First-principles data

Q: What does r2SCAN give for Pd4PtTi5 (#123)?
A: The electronic density of states at the Fermi level N(E_F) is 0.76 per eV per atom.

Task: estimate the r2SCAN result for La2InGa2 (P4/mbm).
Answer: electronic density of states at the Fermi level N(E_F) 0.70 per eV per atom

Q: What does r2SCAN give for Sr4Mg3Pd2 (C2/m)?
A: The electronic density of states at the Fermi level N(E_F) is 0.65 per eV per atom.

Q: What does r2SCAN+rVV10 give for AuInPtTe3 (#63)?
A: The electronic density of states at the Fermi level N(E_F) is 0.33 per eV per atom.

Task: estimate the r2SCAN result for MnNiZnGa (F-43m).
Answer: electronic density of states at the Fermi level N(E_F) 0.39 per eV per atom

Q: What does r2SCAN give for Ru3Si4Zr2 (#15)?
A: The electronic density of states at the Fermi level N(E_F) is 0.31 per eV per atom.

Q: What does r2SCAN+U give for CuRu2O6 (P42/mnm)?
A: The electronic density of states at the Fermi level N(E_F) is 0.32 per eV per atom.

Q: What does r2SCAN give for C2SiV4 (#63)?
A: The electronic density of states at the Fermi level N(E_F) is 0.53 per eV per atom.

Q: What does r2SCAN give for AuCoPSr (#129)?
A: The electronic density of states at the Fermi level N(E_F) is 0.52 per eV per atom.

Task: estimate the r2SCAN result for Ag2Mg5 (#15).
Answer: electronic density of states at the Fermi level N(E_F) 0.30 per eV per atom

Task: estimate the r2SCAN result for Ti5Ru4In (P4/mmm).
Answer: electronic density of states at the Fermi level N(E_F) 0.26 per eV per atom

Q: What does r2SCAN give for CaGaPdZn2 (#44)?
A: The electronic density of states at the Fermi level N(E_F) is 0.41 per eV per atom.